Computed values

- Sr2MnO4 (strontium manganese oxide) (I4/mmm): derived from displacements and Berry phases for the dielectric response (r²SCAN+U) lowest polar vibration 185 cm⁻¹
- GdInO3 (gadolinium indium oxide) (P63cm): derived from displacements and Berry phases for the dielectric response (r²SCAN) lowest polar vibration 115 cm⁻¹
- SrV3O7 (strontium vanadium oxide) (Pmmn): derived from displacements and Berry phases for the dielectric response (r²SCAN+U) lowest polar vibration 97 cm⁻¹